DFT results

DFT-r2SCAN gives CaBiSbO6 (space group P-31c) a shear modulus of 50.0 GPa, a Young's modulus of 128 GPa, a Poisson ratio of 0.29, a density of 6.13 g/cm³, a hydrostatic bulk modulus of 87.8 GPa and a universal anisotropy index of 0.72.

DFT-r2SCAN predicts that ScZrP (space group Pnma) has a resistivity times mean free path along worst axis of 31.0 ×10⁻¹⁶ Ω m² and a spin polarisation of current of 11 %.

r2SCAN+U shifted to the HSE06 gap gives SrMo(PO4)2 (space group P-1) a refractive index at 589 nm (at 42° from a) of 1.77, a refractive index at 589 nm (at 37° from b) of 1.90 and a refractive index at 589 nm (at 48° from c) of 1.95.

DFT-r2SCAN predicts that zinc-blende CdSe (space group F-43m) (-1.6% [111] uniaxial strain) (remark: without LO-TO splitting) has a highest zone-center phonon of 166 cm-1. In the lab, unstrained CdSe (zincblende, F-43m) shows a zone-centre TO phonon of 169 cm⁻¹ (300 K).